Simulation summary

Formula & Space group & System & Method & Remark & Result \\
\hline
hexagonal La$_3$CuSiSe$_7$ & P6$_3$ & Si-site vacancy & HSE06 hybrid DFT & further charges may be stable & ε(0/2+) − E$_v$ 0.76 eV; E$_c$ − ε(0/2+) 1.51 eV; ε(2-/0) − E$_v$ 1.20 eV; E$_c$ − ε(2-/0) 1.08 eV; ε(4-/2-) − E$_v$ 1.65 eV; E$_c$ − ε(4-/2-) 0.63 eV \\
trigonal SrCa$_2$P$_2$ & P$\bar{3}$m1 & O substitutional on P & r²SCAN+rVV10 with HSE06 band edges & - & ε(0/+) − E$_v$ 1.81 eV; E$_c$ − ε(0/+) 0.51 eV \\
monoclinic PtTeSe$_4$ & C2/m & interstitial H atom & HSE06 hybrid DFT & - & ε(-/+) − E$_v$ 0.17 eV; E$_c$ − ε(-/+) 0.25 eV \\
C8H14ClGaN6S2 & P-1 & Ga vacancy & HSE06 hybrid DFT & - & ε(-/0) − E$_v$ 0.77 eV; E$_c$ − ε(-/0) 1.50 eV \\
Ca3Al2O6 & I4/mmm & O vacancy, site 8g at 0 0.5 0.08 & HSE06 hybrid DFT & - & ε(+/2+) − E$_v$ 2.92 eV; E$_c$ − ε(+/2+) 1.29 eV; ε(0/+) − E$_v$ 3.04 eV; E$_c$ − ε(0/+) 1.17 eV; ε(-/0) − E$_v$ 3.61 eV; E$_c$ − ε(-/0) 0.59 eV \\
AgMgVO4 & Pnma & Si on V's site & HSE06 hybrid DFT & further charges may be stable & ε(-/0) − E$_v$ 0.64 eV; E$_c$ − ε(-/0) 3.18 eV \\
monoclinic PdGeS$_3$ & C2/m & Cr substitutional on Pd & r²SCAN+rVV10 with HSE06 band edges & further charges may be stable & ε(0/+) − E$_v$ 0.24 eV; E$_c$ − ε(0/+) 1.99 eV \\
amorphous O$_{75}$W$_{25}$ & - & Ce substitutional on W, averaged over sites & HSE06 hybrid DFT & this method failed its lab check; a learned potential made the glass & ε(2-/0) − E$_v$ 1.82 eV; E$_c$ − ε(2-/0) 1.94 eV \\
SrLaMgTaO6 & Pc & Y on Sr's site & HSE06 hybrid DFT & further charges may be stable & ε(0/+) − E$_v$ 5.16 eV; E$_c$ − ε(0/+) 0.64 eV \\
amorphous O$_{71.43}$Ta$_{28.57}$ & - & Na substitutional on Ta, averaged over sites & HSE06 hybrid DFT & this method failed its lab check; a learned potential made the glass & ε(3-/2-) − E$_v$ 2.53 eV; E$_c$ − ε(3-/2-) 2.35 eV; ε(4-/3-) − E$_v$ 1.73 eV; E$_c$ − ε(4-/3-) 3.15 eV; ε(4-/2-) − E$_v$ 2.13 eV; E$_c$ − ε(4-/2-) 2.75 eV \\
hexagonal ZnTe & P6$_3$mc & Te antisite on the Zn site & DD-RSH-CAM & - & ε(+/2+) − E$_v$ 0.23 eV; E$_c$ − ε(+/2+) 2.60 eV; ε(0/+) − E$_v$ 0.60 eV; E$_c$ − ε(0/+) 2.24 eV; ε(-/0) − E$_v$ 1.66 eV; E$_c$ − ε(-/0) 1.17 eV \\
wurtzite AlN & P63mc & C on N's site next to Ge on Al's site & PBE0 & - & ε(0/+) − E$_v$ 1.26 eV; ε(2-/0) − E$_v$ 5.79 eV \\
orthorhombic Ca$_2$MgAs$_2$ & Cmc2$_1$ & Cr substitutional on Mg & HSE06 hybrid DFT & - & ε(0/+) − E$_v$ 0.27 eV; E$_c$ − ε(0/+) 1.62 eV; ε(-/0) − E$_v$ 0.96 eV; E$_c$ − ε(-/0) 0.94 eV \\
orthorhombic CoSbS & Pbca & As substitutional on S & r²SCAN with HSE06 band edges & - & ε(-/0) − E$_v$ 0.01 eV; E$_c$ − ε(-/0) 0.99 eV \\
hexagonal La$_2$O$_3$ & P$\bar{3}$m1 & Mg substitutional on La & HSE06 hybrid DFT & further charges may be stable & ε(+/2+) − E$_v$ 0.53 eV; E$_c$ − ε(+/2+) 4.74 eV; ε(-/+) − E$_v$ 1.32 eV; E$_c$ − ε(-/+) 3.95 eV \\
AgSnO(PO4) & No. 15 & tin-on-silver antisite defect & HSE06 hybrid DFT & further charges may be stable & ε(0/+) − E$_v$ 3.14 eV; E$_c$ − ε(0/+) 0.06 eV \\